Computed values

| crystal | symmetry | case | theory | formation energy of interstitial H⁺ at the valence-band top [eV] | defect's formation energy in mid-gap, under the growth that favours it [eV] |
|---|---|---|---|---|---|
| Li3 Mg2 Sb1 Te2 | P63mc | interstitial H atom (H_i) | the study of a defect (r2SCAN, against HSE06's band edges) | 0.84 | 1.77 |